First-principles data

G₀W₀@r2SCAN, with spin-orbit coupling where it matters, averaged at 300 K, over all directions run on orthorhombic SrPdO₃ (strontium palladium oxide) [Pnma], start: r²SCAN, carriers: electrons finished: average electron effective mass me* from G0W0 = 1.43 mₑ